cubic Ba2NiVO6 (Fm-3m) was studied in PBE+U (remark: another spin order may be lower), where its total spin moment equals 1.0 μB per formula unit.